According to r²SCAN, Au₃Rb₉O₂ in P3̄m1 has a g(E_F) of 0.38 per eV per atom. At the HSE level, Ba₂SeS in Pmmn shows a theoretical bandgap of 2.89 eV. According to r²SCAN+rVV10 with HSE06 band edges, a NaBr (100)/Ge (100) junction has a VBO (NaBr relative to Ge) of -3.31 eV and a CBO (NaBr relative to Ge) of 1.36 eV. According to r²SCAN, Zr3PdPt2In2Al in Amm2 has a shortest Pd–Al bond length of 2.52 angstrom, a shortest Pt–Al bond length of 2.65 angstrom, a shortest Pd–In bond length of 2.72 angstrom and a shortest Zr–Pt bond length of 2.78 angstrom. At the PBEsol+DMFT level, CrWNbN₃ in Cm shows a largest long-lived d-shell local moment in the paramagnetic state of 3.343 μ_B and an instantaneous d-shell moment (maximum over sites) of 3.542 μ_B. At the r²SCAN level, Ir₅Zr₄Mg in P4/mmm shows a L* value of 72, a CIELAB a* of 5, a CIE b* of 2 and a C* value in CIELAB color space of 5. At the PET-OMAD-S+D3(BJ) (machine-learned potential) level, Al₃InPSb₃ in R3m (-1% uniaxial deformation along [112̄0]) shows a ΔE vs. the undeformed cell of 0.635 meV per atom and a σ (uniaxial, tension positive) of -0.751 GPa. At the r²SCAN+rVV10 with HSE06 band edges level, a Bi₂MoO₆ (110)/ZnSe (100) junction, coincidence cell 2 shows a VBO (Bi₂MoO₆ relative to ZnSe) of -1.99 eV and a CBO (Bi₂MoO₆ relative to ZnSe) of -1.29 eV. According to r²SCAN, Hg₂Li in P6₂22 has a formation energy from the elements of -0.25 eV atom⁻¹. Measurements on Hg2Li (phase not stated) find a formation enthalpy of -104.4 kJ/mol. At the HSE level, the (10-10) surface of CaAs2O6 in P-31m (ending in half a plane of CaO2 over As, from the bulk band edges) shows an E_vac − E_CBM of 2.43 eV. According to v2-sregTM, AgZnIn2 in R-3m (remark: doubtful) has a ⟨v_F⟩ of 9.387 10⁵ m/s. According to rVV10, BN in Fmm2 (under +4.5% shear between [001] and [100]) has a lowest optical phonon frequency at Γ (imaginary shown as negative) of 748.1 cm⁻¹. According to GGA-PBEsol, Ni₄Fe₂AlMgC₂ in I4/mmm has a cell volume per atom of 10.4 Å^3/atom. According to r²SCAN, Ru₂W in C2/m has a W-site V_zz of -2.84 ×10²¹ V/m² and an EFG asymmetry parameter η at the W site of 0.01. At the r²SCAN level, Sn₂GaIn₈ in Immm shows a mean Bader charge on indium atoms of 0.07 e, a mean Bader charge on gallium atoms of -0.12 e and a mean Bader charge on tin atoms of -0.23 e. According to r²SCAN with HSE06 band edges, an oxygen monovacancy (V_O) in TiHfO₄ in P2/c (at (0.24, 0.08, 0.59), Wyckoff 4g, synthesis conditions most conducive to this defect) (remark: further charges may be stable) has a formation energy (E_F = E_g/2) of -0.78 eV. At the HSE level, amorphous Al55Y40Si5 oxide (remark: a learned potential made the glass) shows a theoretical bandgap energy with band tails included of 5.237 eV. According to r²SCAN, Nb3Ir in Pm-3n (remark: without LO-TO splitting) has an ω_max(Γ) of 301 cm⁻¹. According to r²SCAN, Ni3PtSi4 in Pmm2 has an Im ε_inter at ħω = 3 eV of 15 and an Im ε_inter at ħω = 5 eV of 13. According to r²SCAN+rVV10 with HSE06 band edges, antisite antimony on the calcium sublattice (Sb_Ca) in AgCaSbTe₃ in P2₁/m has a donor level (+/0) above E_v of 0.62 eV, a donor level (+/0) below E_c of 0.60 eV, an acceptor level (0/-) above E_v of 0.89 eV and an acceptor level (0/-) below E_c of 0.33 eV. At the HSE06+D3(BJ) level, C₅H₄F₂OS₂ in C2/c (remark: doubtful) shows a conduction-band effective mass of 1.93 m₀. At the r²SCAN level, InNb₆Ta in Pm3̄ shows a theoretical density of 9.58 g/cm³, an E_hull (compound itself excluded from the hull) of -17 meV per atom, a cohesion energy of 6.16 eV atom⁻¹ and a DOS at E_F of 0.73 per eV per atom. At the HSE level, a magnesium-for-scandium substitution (Mg_Sc) in Ru₄Zr₃Sc in R3̄m (1 out of 4) (remark: doubtful: it includes the strain energy of another functional's geometry) shows a substitution energy of 1.32 eV. According to a test of r²SCAN+U's magnetic order (no splitting calculated), V₃O₅ in C2/c (remark: not an altermagnet) has an average altermagnetic splitting ⟨ΔE⟩ from HSE06 of 0.000 eV.